First-principles data

## orthorhombic Mn5Sb2 [No. 72]
DFT-r2SCAN results
distance to the convex hull: 53 meV atom⁻¹
atomization energy per atom: 3.13 eV per atom
density of states at the Fermi level: 0.40 per eV per atom
Sommerfeld constant without mass enhancement: 6.65 mJ/(mol K²)
mass per unit volume: 7.34 g cm⁻³
heat of formation with spin-orbit effects included: -0.093 eV per atom

## rhombohedral Mg12RuZn6 [No. 148]
DFT-r2SCAN results
distance to the convex hull: 45 meV atom⁻¹
atomization energy per atom: 1.95 eV per atom
density of states at the Fermi level: 0.29 per eV per atom
Sommerfeld constant without mass enhancement: 12.9 mJ/(mol K²)
mass per unit volume: 3.67 g cm⁻³

## Ca6PtSb2 [P-62m]
r²SCAN+rVV10 results
distance to the convex hull: 47 meV atom⁻¹
atomization energy per atom: 3.71 eV per atom
density of states at the Fermi level: 0.46 per eV per atom
Sommerfeld constant without mass enhancement: 9.72 mJ/(mol K²)
mass per unit volume: 4.29 g cm⁻³
heat of formation with spin-orbit effects included: -0.931 eV per atom

## TiNb8 [I4/mmm]
DFT-r2SCAN results
distance to the convex hull: 17 meV atom⁻¹
atomization energy per atom: 6.22 eV per atom
density of states at the Fermi level: 1.52 per eV per atom
Sommerfeld constant without mass enhancement: 32.22 mJ/(mol K²)
mass per unit volume: 8.15 g cm⁻³

## tetragonal CoRhNbO6 [No. 102]
r²SCAN+U results
distance to the convex hull: 80 meV atom⁻¹
density of states at the Fermi level: 0.07 per eV per atom
Sommerfeld constant without mass enhancement: 1.44 mJ/(mol K²)
mass per unit volume: 6.29 g cm⁻³

## hexagonal Ba3SrCa3 [No. 191]
DFT-r2SCAN results
distance to the convex hull: 20 meV atom⁻¹
atomization energy per atom: 2.01 eV per atom
density of states at the Fermi level: 0.85 per eV per atom
Sommerfeld constant without mass enhancement: 14.00 mJ/(mol K²)
mass per unit volume: 2.60 g cm⁻³

## orthorhombic Pd5ZnAl2 [No. 55]
DFT-r2SCAN results
distance to the convex hull: 21 meV atom⁻¹
atomization energy per atom: 4.39 eV per atom
density of states at the Fermi level: 0.22 per eV per atom
Sommerfeld constant without mass enhancement: 4.08 mJ/(mol K²)
mass per unit volume: 9.50 g cm⁻³

## cubic Fe10GaB3 [No. 225]
DFT-r2SCAN results
distance to the convex hull: 103 meV atom⁻¹
atomization energy per atom: 4.95 eV per atom
density of states at the Fermi level: 0.41 per eV per atom
Sommerfeld constant without mass enhancement: 13.7 mJ/(mol K²)
mass per unit volume: 7.29 g cm⁻³

## cubic HfNiPtGa [No. 216]
DFT-r2SCAN results
distance to the convex hull: 114 meV atom⁻¹
atomization energy per atom: 5.61 eV per atom
density of states at the Fermi level: 0.57 per eV per atom
Sommerfeld constant without mass enhancement: 5.40 mJ/(mol K²)
mass per unit volume: 13.68 g cm⁻³
heat of formation with spin-orbit effects included: -0.724 eV per atom

## tetragonal BaVP [No. 129]
r²SCAN+rVV10 results
distance to the convex hull: 92 meV atom⁻¹
atomization energy per atom: 4.51 eV per atom
density of states at the Fermi level: 0.17 per eV per atom
Sommerfeld constant without mass enhancement: 1.17 mJ/(mol K²)
mass per unit volume: 4.55 g cm⁻³

## Sc3CoAg2 [Cmmm]
DFT-r2SCAN results
distance to the convex hull: 29 meV atom⁻¹
atomization energy per atom: 4.03 eV per atom
density of states at the Fermi level: 0.64 per eV per atom
Sommerfeld constant without mass enhancement: 9.12 mJ/(mol K²)
mass per unit volume: 6.11 g cm⁻³

## monoclinic YCuAg [No. 12]
DFT-r2SCAN results
distance to the convex hull: 6 meV atom⁻¹
atomization energy per atom: 3.90 eV per atom
density of states at the Fermi level: 0.46 per eV per atom
Sommerfeld constant without mass enhancement: 3.21 mJ/(mol K²)
mass per unit volume: 7.34 g cm⁻³